{"formula": "K3AuO2", "sg": "Ibam", "xc": "r2SCAN+rVV10", "average volume per atom [Å^3/atom]": 19.9}
{"formula": "MoWTaP3", "sg": "P3m1, No. 156", "xc": "SevenNet-0 (machine-learned potential)", "remark": "without LO-TO splitting", "highest optical phonon frequency at Γ [cm^-1]": 384}
{"formula": "Hg3Rb2O4", "sg": "Ibam, No. 72", "xc": "DFT-r2SCAN", "ΔE_f [eV/atom]": -0.78}
{"formula": "InYS2", "sg": "R-3m, No. 166", "xc": "DFT-PBE", "magnetic moment per atom [μ_B/atom]": 0.00}
{"formula": "perovskite TaThN3", "xc": "DFT-HSE06", "calculated smallest direct band-gap energy E_g,dir [eV]": 0.88}
{"formula": "PbNi2Gd2", "sg": "P4/mbm, No. 127", "xc": "DFT-r2SCAN", "mass per unit volume [g cm⁻³]": 10.26, "E_compound − E_competing phases [meV per atom]": 64, "cohesive energy E_c [eV/atom]": 4.47, "density of states at the Fermi energy [per eV per atom]": 0.61}
{"formula": "Sn2BeF6", "sg": "C2, No. 5", "xc": "r2SCAN+rVV10", "ΔE_f [eV/atom]": -2.77}
{"formula": "tetragonal rubidium hexaiodotellurate(IV)", "sg": "P4/mnc, No. 128", "xc": "r2SCAN+rVV10", "mass per unit volume [g cm⁻³]": 4.59, "E_compound − E_competing phases [meV per atom]": -57, "cohesive energy E_c [eV/atom]": 2.32}
{"formula": "Hg in 4 nm of Ga22In14N36", "xc": "HSE06 multiphonon and radiative capture coefficients in Shockley-Read-Hall statistics", "log₁₀ τ_SRH [s]": -4.44}
{"formula": "cubic titanium(IV) carbide", "case": "+0.8% isotropic strain within the (110) plane", "xc": "MEAM (force field)", "remark": "without LO-TO splitting", "highest optical phonon frequency at Γ [cm^-1]": 703}
{"formula": "beryllium-doped BAs with a dopant concentration of 10^19.36 cm⁻³, annealed at 700 °C after growth at 800 °C, an anion share of 0 and a hydrogen partial pressure of 10^−1 bar", "xc": "VASP (PBEsol with hybrid band edges)", "remark": "an upper limit", "log10 of the compensating charge density in cm⁻³": 12}
{"formula": "Ag3Pd", "sg": "I4/mmm, No. 139", "xc": "DFT-r2SCAN", "average volume per atom [Å^3/atom]": 16.6}
{"formula": "Ge2As2Te5", "sg": "Cm", "xc": "r2SCAN+rVV10", "magnetic moment per atom [μ_B/atom]": 0.00}
{"formula": "L12 GaFe3", "xc": "DFT-r2SCAN", "magnetic moment per atom [μ_B/atom]": 1.81}
{"formula": "AlRb3C8Cl6", "sg": "P1, No. 1", "xc": "r2SCAN+rVV10", "E_compound − E_competing phases [meV per atom]": 24}
{"formula": "ordered In0.5Al0.5P0.5Sb0.5", "sg": "Pmm2, No. 25", "case": "substitutional Cd on the Al site (Cd_Al), substitution level 1/8", "xc": "DFT-PBEsol", "calculated energy separation between the highest filled and lowest empty states [eV]": 0.000}
{"formula": "Cu", "sg": "Fm-3m", "case": "+2.25% biaxial strain in the (001) plane, other dimensions held", "xc": "DFT-r2SCAN", "ρλ perpendicular to the c-axis [10⁻¹⁶ Ω m²]": 6.749, "c-axis resistivity scaling figure of merit (ρ_0λ) [10⁻¹⁶ Ω m²]": 6.822, "elastic strain energy [meV per atom]": 11.46, "mean in-plane stress σ_∥ (positive = tensile) [GPa]": 6.754}
{"formula": "Ti4CrRbO10", "sg": "Cm, No. 8", "xc": "DFT-r2SCAN", "mass per unit volume [g cm⁻³]": 3.96, "E_compound − E_competing phases [meV per atom]": 54, "cohesive energy E_c [eV/atom]": 6.25}
{"formula": "Sn2NaSb2", "sg": "R-3m, No. 166", "xc": "r2SCAN+rVV10, harmonic", "lowest zone-center optical phonon frequency from r2SCAN (imaginary modes shown as negative) [cm^-1]": 28, "highest optical phonon frequency at the Gamma point calculated with r2SCAN without LO/TO splitting [cm^-1]": 153, "lowest phonon frequency at cell-doubling wave vectors from r2SCAN (negative values denote imaginary modes) [cm^-1]": 15, "r²SCAN minimum phonon frequency (negative if imaginary, otherwise set to 0) [cm^-1]": 0, "ω_max (r2SCAN) [cm^-1]": 163, "mean vibrational frequency from the r²SCAN functional [cm^-1]": 103}
{"formula": "YSi2 (yttrium disilicide)", "sg": "P6/mmm, No. 191", "xc": "DFT-PBEsol", "min. optical phonon freq. at Γ (imag. as negative) [cm^-1]": 136.8}
{"formula": "ScLuF6", "sg": "Fm-3m, No. 225", "xc": "r2SCAN, averaged at 300 K", "average hole effective mass [m₀]": 10.98}
{"formula": "ZrRb2Te2Se", "sg": "Cmc21, No. 36", "xc": "r2SCAN+rVV10", "mass per unit volume [g cm⁻³]": 4.12, "E_compound − E_competing phases [meV per atom]": 34, "cohesive energy E_c [eV/atom]": 3.86}
{"formula": "PtRe2C", "sg": "P-6m2, No. 187", "xc": "DFT-r2SCAN", "average volume per atom [Å^3/atom]": 12.5}
{"formula": "CoRh", "sg": "P-6m2, No. 187", "xc": "MACE-MPA-0 (machine-learned potential)", "average volume per atom [Å^3/atom]": 12.9}
{"formula": "ZnTe, doped with 10^20.2 cm⁻³ Li, grown at 1000 °C with anion share 0.25", "xc": "VASP (PBEsol)", "log10 of the hole concentration in cm⁻³": 19.62, "log10 of the compensating charge density in cm⁻³": 19.47, "log₁₀ solid solubility (cm⁻³)": 21.09, "solute supersaturation Δμ [eV]": -0.148}
{"formula": "MgGeN2 (magnesium germanium nitride)", "sg": "R3m, No. 160", "xc": "DFT-PBEsol", "G_Hill [GPa]": 69.64, "Young's modulus (Voigt–Reuss–Hill average) [GPa]": 178.8, "elastic stiffness c11 [GPa]": 260.0, "elastic stiffness c12 [GPa]": 93.06, "elastic stiffness c13 [GPa]": 58.87}
{"formula": "PdMn2", "sg": "I4/mmm, No. 139", "xc": "DFT-r2SCAN", "ΔE_f [eV/atom]": -0.34}
{"formula": "Na3Ag2CuC6N6", "sg": "C2/m, No. 12", "xc": "DFT-HSE06", "calculated smallest direct band-gap energy E_g,dir [eV]": 3.86}
{"formula": "MoZnRa2O6", "sg": "Fm-3m, No. 225", "xc": "DFT-HSE06", "calculated energy band gap [eV]": 3.57}
{"formula": "ordered Si0.5Ge0.5", "sg": "P-6m2, No. 187", "case": "-2.4% isotropic strain within the (10-10) plane", "xc": "DFT-HSE06", "calculated energy band gap [eV]": 0.64, "measured": "Si0.5Ge0.5 (alloy, amorphous): optical gap = 1.45 eV (film, hydrogenated a-Si,Ge:H, about 50 at.% Ge, glow discharge, Tauc plot)"}
{"formula": "B2AsSb", "sg": "P-4m2, No. 115", "case": "4 GPa", "xc": "PET-OMat-S (machine-learned potential)", "average volume per atom [Å^3/atom]": 15.6}
{"formula": "ordered K1.5Na0.5S", "sg": "P42/mcm, No. 132", "xc": "r2SCAN+rVV10", "average volume per atom [Å^3/atom]": 30.5}